DFT results

| Crystal | Space group | measured | Theory | Remark | Result |
|---|---|---|---|---|---|
| SrGd2O4 | Pnma | - | r²SCAN | - | energy above the convex hull 0.0 meV per atom; cohesive energy Ec 6.54 eV/atom; ρ_calc 7.31 g/cm³ |
| BaPaTaS6 (barium protactinium tantalum sulfide) | P-31c | - | r2SCAN+rVV10 | - | energy above the convex hull 52 meV per atom; cohesive energy Ec 5.65 eV/atom; ρ_calc 4.89 g/cm³; DFT+SOC formation energy -1.671 eV/atom |
| Sr2NiRhO6 | P21/c | - | r2SCAN+U | - | energy above the convex hull 0.0 meV per atom; ρ_calc 5.98 g/cm³ |
| RbCuMgTe2 | Cmme | - | r2SCAN+rVV10 | - | energy above the convex hull 81 meV per atom; cohesive energy Ec 3.15 eV/atom; ρ_calc 4.44 g/cm³; DFT+SOC formation energy -0.787 eV/atom |
| Cu3CoP4O16 | Pm | - | r2SCAN+U | - | energy above the convex hull 87 meV per atom; ρ_calc 3.55 g/cm³ |
| KCuPu2Te4 (potassium copper plutonium telluride) | Cmcm | - | r2SCAN+rVV10 | - | energy above the convex hull 9 meV per atom; cohesive energy Ec 3.99 eV/atom; ρ_calc 7.10 g/cm³; DFT+SOC formation energy -1.154 eV/atom |
| BeCu2GeS4 | I-42m | - | r²SCAN | - | energy above the convex hull 26 meV per atom; cohesive energy Ec 4.00 eV/atom; ρ_calc 4.08 g/cm³ |
| Ba6Co5O15 (barium cobalt oxide) | P1 | - | r2SCAN+U | - | energy above the convex hull 0.0 meV per atom; ρ_calc 6.16 g/cm³ |
| AlTiW2O8 | P-1 | - | r2SCAN+U | - | energy above the convex hull 45 meV per atom; ρ_calc 7.53 g/cm³ |
| ZrPN3 | C2/c | - | r²SCAN | - | energy above the convex hull 0.0 meV per atom; cohesive energy Ec 5.89 eV/atom; ρ_calc 4.94 g/cm³ |
| Fr4BrCl3 | Cmmm | - | r2SCAN+rVV10 | - | energy above the convex hull 52 meV per atom; ρ_calc 4.91 g/cm³; DFT+SOC formation energy -2.146 eV/atom |
| Na2BaNpCl8 (sodium barium neptunium chloride) | P2/m | - | r2SCAN+rVV10 | - | energy above the convex hull 77 meV per atom; cohesive energy Ec 3.98 eV/atom; ρ_calc 3.28 g/cm³; DFT+SOC formation energy -2.321 eV/atom |
| Sr2NiH4 (strontium nickel hydride) | Pmmn | - | r²SCAN | - | energy above the convex hull 38 meV per atom; cohesive energy Ec 3.04 eV/atom; ρ_calc 3.74 g/cm³ |
| Rb2CuIrCl6 (rubidium copper iridium chloride) | P-3m1 | - | r2SCAN+rVV10 | - | energy above the convex hull 35 meV per atom; cohesive energy Ec 3.50 eV/atom; ρ_calc 4.36 g/cm³; DFT+SOC formation energy -1.378 eV/atom |
| LiRaRhF6 (lithium radium rhodium fluoride) | P312 | - | r²SCAN | - | energy above the convex hull 0.0 meV per atom; cohesive energy Ec 4.42 eV/atom; ρ_calc 5.22 g/cm³; DFT+SOC formation energy -2.897 eV/atom |
| CsLaO2 (cesium lanthanum oxide) | P6_3/mmc | - | r²SCAN | - | energy above the convex hull 0.0 meV per atom; cohesive energy Ec 5.37 eV/atom; ρ_calc 5.96 g/cm³ |
| AgCu4P3O12 | C2/c | - | r²SCAN | - | energy above the convex hull 10 meV per atom; cohesive energy Ec 4.73 eV/atom; ρ_calc 4.74 g/cm³ |
| MnCr2Se4 (manganese chromium selenide) | Fd-3m | - | r²SCAN | - | energy above the convex hull 0.0 meV per atom; cohesive energy Ec 3.80 eV/atom; ρ_calc 5.21 g/cm³ |
| RaAmF5 (radium americium fluoride) | C2/c | - | r²SCAN | One compound that might be among its lowest competing phases, Ra4Am3F17 (structure by analogy, space group P1, with 48 atoms in its primitive cell), went uncalculated, so the energy above the hull may be too low | energy above the convex hull 0.0 meV per atom |
| BiPbBS4 | P2_1 | - | r2SCAN+rVV10 | - | energy above the convex hull 8 meV per atom; cohesive energy Ec 4.02 eV/atom; ρ_calc 5.65 g/cm³; DFT+SOC formation energy -0.478 eV/atom |
| ZrSe2 | P-6m2 | ZrSe2 (P-3m1): cohesive energy = 5.09 eV per atom (heats of formation), density = 5.47 g/cm³ | r2SCAN+rVV10 | - | energy above the convex hull 92 meV per atom; cohesive energy Ec 5.27 eV/atom; ρ_calc 5.33 g/cm³ |
| Cs3Rb2PuO6 (cesium rubidium plutonium oxide) | C2/m | - | r2SCAN+U | - | energy above the convex hull 0.0 meV per atom; ρ_calc 5.73 g/cm³ |
| KAcZn2H8 (potassium actinium zinc hydride) | P-3 | - | r²SCAN | - | energy above the convex hull 36 meV per atom; cohesive energy Ec 2.46 eV/atom; ρ_calc 3.73 g/cm³; DFT+SOC formation energy -0.289 eV/atom |
| NbCs5S4F2 | Amm2 | - | r2SCAN+rVV10 | - | energy above the convex hull 72 meV per atom; cohesive energy Ec 3.98 eV/atom; ρ_calc 3.58 g/cm³ |